DFT results

Within HSE06, rhombohedral Tl6PoO6 (R-3, rhombohedral) is found to have a calculated E_gap of 2.09 eV.
hexagonal CeNiGe (P6_3/mmc, hexagonal) was studied in r²SCAN, where its E_above_hull equals 0.0 meV atom⁻¹, its cohesive energy equals 4.92 eV atom⁻¹ and its mass per unit volume equals 7.84 g/cc.
tetragonal TiP2S8 (P-4n2, tetragonal) was studied in r²SCAN+rVV10, where its average QTAIM atomic volume of Ti equals 8.9 Å3, its average QTAIM atomic volume of P equals 9.8 Å3 and its average QTAIM atomic volume of S equals 29.1 Å3.
Within r²SCAN shifted to the HSE06 gap, monoclinic CaP3 (C2/m, monoclinic) is found to have a calculated blueshift of the absorption onset from the bandgap of 0.30 eV, a direct absorption onset at α = 10 μm⁻¹ of 2.26 eV, a 589 nm absorption coefficient due to k-conserving transitions of 8.6 per μm and a η_max of an ideal 0.5 μm thick solar cell (direct transitions only) of 15.4 %.
cubic Nb6AlSb (F4_132, cubic) ((2,2) superlattice) was studied in r²SCAN, where its calculated E_gap equals 0.00 eV.
GaTi4N2S (P-6m2) was studied in r²SCAN, where its V_zz(Ga) equals -15.3 ×10²¹ V/m², its Ga quadrupolar asymmetry parameter η_Q equals 0.00, its modulus of the gallium nuclear quadrupole coupling e²Qq/h equals 63.3 MHz, its highest pure quadrupole resonance frequency of gallium equals 31.6 MHz, its V_zz(N) equals 0.13 ×10²¹ V/m² and its N quadrupolar asymmetry parameter η_Q equals 0.00.
Within r²SCAN+rVV10, monoclinic Rb3Np2PuS6 (C2/m, monoclinic) is found to have a magnetization of 0.44 T.
orthorhombic BaCu2Si (Pmmn, orthorhombic) was studied in r²SCAN (remark: metallic, and in good metals electrons carry most of the heat), where its electronic contribution to the thermal conductivity at 300 K (Wiedemann–Franz law) equals 25 W m-1 K-1, its B/G equals 2.40, its longitudinal elastic wave velocity (v_l) equals 4.09 km/s, its sound velocity v_T (shear mode) equals 2.12 km/s, its mean sound velocity v_m equals 2.37 km/s, its Debye temperature (Θ_D) equals 255 K and its minimum lattice thermal conductivity κ_min equals 0.61 W m-1 K-1.
Within r²SCAN+U, cubic LiTl2CrF6 (Fm-3m, cubic) is found to have a nearest-neighbour bond length d(Cr–F) of 1.93 Å, a nearest-neighbour bond length d(Li–F) of 2.17 Å and a nearest-neighbour bond length d(Tl–F) of 2.91 Å.
Within r²SCAN+U, triclinic AgBiFe2O6(O2) (P1, triclinic) is found to have an average QTAIM atomic volume of Ag of 16.4 Å3, an average QTAIM atomic volume of Bi of 18.2 Å3, an average QTAIM atomic volume of Fe of 7.5 Å3 and an average QTAIM atomic volume of O of 13.3 Å3.
Within optB86b-vdW, Ta6RuCo (Pm-3) is found to have a V/N of 16.5 Å³ per atom.
Within r²SCAN+rVV10, Fm-3m BaO(100) on P21/c TaON(111) is found to have an ideal work of separation (W_sep) of 0.531 J m⁻², a closest atomic contact across the interface of 2.77 Å and an interface dipole potential of -0.991 eV.